Simulation summary

Compound	Space group	Case	Theory	a-axis lattice thermal conductivity of a single 100 nm grain [W/m-K]	Intragranular κ_lat along the b axis (grain size 100 nm) [W/m-K]	Intragrain lattice thermal conductivity along c for a grain size of 100 nm [W/m-K]
La4O4Se3	Amm2	300 K	r2SCAN	3.4	4.5	1.6
Ca3SbBO3	P63/mmc	300 K	r2SCAN	2.1	2.1	1.8
K3VO8C	Cm	300 K	r2SCAN	0.69	0.81	0.87
PtK4As2	R-3m	300 K	r²SCAN+rVV10	0.77	0.77	0.66